crystal; symmetry; functional; Curie–Weiss temperature [K]
cubic Sr2CrSbO6; -; r2SCAN+U; -38
YFeSn3; Amm2; DFT (r2SCAN); -579
Hf3FeN; Cmcm; DFT (r2SCAN); -360
LaFe2PaO8; I-4m2; r2SCAN+U; 1.9
MnAlTeO6; C2/c; r2SCAN+U; 64
Gd(OH)3; P63/m; DFT (r2SCAN); -1.8
La4CoPd; C2/c; DFT (r2SCAN); 2.3
SrTcCl6; R-3; r2SCAN+rVV10; -37
BaMgIrO6; P312; DFT (r2SCAN); -47
CdFe2I2Br6; P-3; r2SCAN+U+rVV10; -83
SrCaCu(PO4)2; P-1; r2SCAN+U; -1.9
Na4CoTeO6; P2/c; r2SCAN+U; 4.5
Cs2MoI6; Fm-3m; DFT (r2SCAN); 200
Y2FeB; R3m; DFT (r2SCAN); 314
GdTeBr; Pmmn; r2SCAN+rVV10; -21
Sn2MoO6; P42/mnm; r2SCAN+U; -36
K3Na3VCl8; R-3m; r2SCAN+U+rVV10; -0.69
K2Mn(SO4)2·2H2O; P-1; r2SCAN+U; -8.6
K5EuTaP4; Cc; r2SCAN+U; -7.8
Ba4CoI2O12; R-3m; DFT (r2SCAN); -116
RbCaRuCl6; P312; r2SCAN+rVV10; -3.8
RhPt4; R-3m; DFT (r2SCAN); 637
C10H10Cl10Cu3N2; P-1; r2SCAN+rVV10; -5.0
CsHgMoCl6; P312; r2SCAN+U+rVV10; -34
CsIrTaO6; Imma; DFT (r2SCAN); 35
BaAg2CuV2O8; P-1; r2SCAN+U; -0.62
RbFe(SeO3)(SeO4); R-3m; r2SCAN+U; -96
Tl2MgMnF6; Fm-3m; r2SCAN+U; -3.0
LaCoP; I41md; DFT (r2SCAN); 395
CuGeTeO6; C2/c; r2SCAN+U; -8.4
Fe4OF7; P21; r2SCAN+U; -359
CoMn3O8; R-3m; r2SCAN+U+rVV10; 117